{"formula": "Ag2HgGeTe4", "sg": "I-4", "case": "(110) surface", "xc": "the study of adsorption in HSE06+D4 (starting from r2SCAN+rVV10's structures)", "O adsorption energy (HSE06+D4) [eV]": 1.64, "S adsorption energy (HSE06+D4) [eV]": 0.37, "oxygen adsorption energy minus sulfur adsorption energy using HSE06 with the D4 dispersion correction [eV]": 1.27}